Simulation summary

tetragonal TiNbV in P4/nmm by r2SCAN meta-GGA → ⟨V_Bader⟩(Ti) 12.9 Å^3, ⟨V_Bader⟩(Nb) 20.4 Å^3, ⟨V_Bader⟩(V) 16.5 Å^3
SrAg2Au in Cmcm by r2SCAN meta-GGA → ⟨V_Bader⟩(Sr) 19.0 Å^3, ⟨V_Bader⟩(Ag) 23.5 Å^3, ⟨V_Bader⟩(Au) 26.3 Å^3
tetragonal Ta3Nb4Ru in P4/mmm by r2SCAN meta-GGA → ⟨V_Bader⟩(Ta) 18.3 Å^3, ⟨V_Bader⟩(Nb) 16.2 Å^3, ⟨V_Bader⟩(Ru) 19.6 Å^3
tetragonal Y4AgGa3 in P4/mmm by r2SCAN meta-GGA → ⟨V_Bader⟩(Y) 17.2 Å^3, ⟨V_Bader⟩(Ag) 28.2 Å^3, ⟨V_Bader⟩(Ga) 29.2 Å^3
tetragonal K7O2Cl3 in I4/mmm by r2SCAN+rVV10 → ⟨V_Bader⟩(K) 22.2 Å^3, ⟨V_Bader⟩(O) 19.5 Å^3, ⟨V_Bader⟩(Cl) 42.6 Å^3
tetragonal Ti4NiRh in P4/mmm by r2SCAN meta-GGA → ⟨V_Bader⟩(Ni) 17.9 Å^3, ⟨V_Bader⟩(Rh) 20.9 Å^3
triclinic V5W3O20 in P1 by r2SCAN+U → ⟨V_Bader⟩(V) 7.1 Å^3, ⟨V_Bader⟩(W) 9.1 Å^3, ⟨V_Bader⟩(O) 14.2 Å^3
rhombohedral ScPt2Zn2Ga2 in R-3m by r2SCAN meta-GGA → ⟨V_Bader⟩(Sc) 10.2 Å^3, ⟨V_Bader⟩(Pt) 23.3 Å^3, ⟨V_Bader⟩(Zn) 13.5 Å^3, ⟨V_Bader⟩(Ga) 14.9 Å^3
monoclinic C14H19BO4 in P2_1 by r2SCAN+rVV10 → ⟨V_Bader⟩(C) 9.6 Å^3, ⟨V_Bader⟩(H) 6.8 Å^3, ⟨V_Bader⟩(B) 2.2 Å^3, ⟨V_Bader⟩(O) 16.2 Å^3
tetragonal Ca2PdPt4Si3 in P-4m2 by r2SCAN meta-GGA → ⟨V_Bader⟩(Ca) 12.7 Å^3, ⟨V_Bader⟩(Pd) 17.9 Å^3, ⟨V_Bader⟩(Pt) 23.9 Å^3, ⟨V_Bader⟩(Si) 12.6 Å^3
AgGa2Al9 in P4/mmm by r2SCAN meta-GGA → ⟨V_Bader⟩(Ag) 21.0 Å^3, ⟨V_Bader⟩(Ga) 19.1 Å^3, ⟨V_Bader⟩(Al) 15.7 Å^3
tetragonal MgPt2Cu in I4/mmm by r2SCAN meta-GGA → ⟨V_Bader⟩(Mg) 4.9 Å^3, ⟨V_Bader⟩(Pt) 20.6 Å^3, ⟨V_Bader⟩(Cu) 11.6 Å^3
cubic Ba2AuAs in Fm-3m by r2SCAN+rVV10 → ⟨V_Bader⟩(Ba) 26.6 Å^3, ⟨V_Bader⟩(Au) 33.6 Å^3, ⟨V_Bader⟩(As) 37.2 Å^3
trigonal ZnGa8Al6 in P-3 by r2SCAN meta-GGA → ⟨V_Bader⟩(Zn) 22.1 Å^3, ⟨V_Bader⟩(Ga) 21.7 Å^3, ⟨V_Bader⟩(Al) 12.4 Å^3
cubic Sb2O3 by r2SCAN+rVV10 → ⟨V_Bader⟩(Sb) 21.7 Å^3, ⟨V_Bader⟩(O) 14.0 Å^3
tetragonal VNiGa2 in P4/mmm by r2SCAN meta-GGA → ⟨V_Bader⟩(V) 10.6 Å^3, ⟨V_Bader⟩(Ni) 13.4 Å^3, ⟨V_Bader⟩(Ga) 14.0 Å^3